Computed values

ordered AlAs₀.₈Sb₀.₂ [Imm2, orthorhombic]; r2SCAN (remark: doubtful: two programs disagree under PBEsol); b 20.44 Å
H₃S₂ [P1, triclinic]; rev-vdW-DF2; b 5.697 Å; lattice constant c 6.926 Å; crystal density 1.506 g/cm³; avg. NN distance rNN 1.363 Å